Simulation summary

Within DFT-r2SCAN, LaSbSiO6 (space group P312) is found to have a formation enthalpy of -2.69 eV per atom. TlCuZnS<sub>2</sub> (space group I-4m2) was studied in DFT-r2SCAN, where its formation enthalpy equals -0.54 eV per atom. TiPdIn (space group P6<sub>3</sub>/mmc) was studied in DFT-PBE, where its formation enthalpy equals -0.44 eV per atom. BiCdO<sub>2</sub>I (space group Cmc2<sub>1</sub>) was studied in r2SCAN+rVV10, where its formation enthalpy equals -1.17 eV per atom. CoS (space group F-43m) was studied in r2SCAN+rVV10, where its formation enthalpy equals -0.36 eV per atom. Measurements on CoS (phase not stated) find a formation enthalpy of -80.75 kJ/mol (precipitated). NbTa<sub>2</sub>C<sub>3</sub> (space group I4/mmm) was studied in DFT-r2SCAN, where its formation enthalpy equals -0.73 eV per atom. Within r2SCAN+rVV10, Ta2WReS2 (space group P4mm) is found to have a formation enthalpy of -0.47 eV per atom. Within DFT-PBEsol, LaPtAu (space group Pnma) is found to have a formation enthalpy of -0.91 eV per atom. BaBC<sub>3</sub>N<sub>3</sub>(CN) (space group C2/m) was studied in DFT-r2SCAN, where its formation enthalpy equals -0.11 eV per atom. Li<sub>2</sub>CaB<sub>2</sub>O<sub>5</sub> (space group P2<sub>1</sub>/m) was studied in DFT-r2SCAN, where its formation enthalpy equals -2.68 eV per atom. Within DFT-r2SCAN, Li<sub>7</sub>Zn<sub>13</sub> (space group R3) (ISPIN = 1) is found to have a formation enthalpy of -0.13 eV per atom. Cs<sub>2</sub>Zn<sub>3</sub>N<sub>2</sub>S (space group P2<sub>1</sub>/m) was studied in DFT-r2SCAN, where its formation enthalpy equals -0.42 eV per atom. Within DFT-r2SCAN, DyCoSi (space group Pnma) is found to have a formation enthalpy of -0.69 eV per atom. Within r2SCAN+rVV10, NaLiI2 (space group Pna21) is found to have a formation enthalpy of -1.36 eV per atom. Within rev-vdW-DF2, NaH<sub>2</sub>Se(SeH) (space group P2<sub>1</sub>) is found to have a formation enthalpy of -0.23 eV per atom. Within r2SCAN+rVV10, La2WMoN6 (space group R3) is found to have a formation enthalpy of -1.23 eV per atom.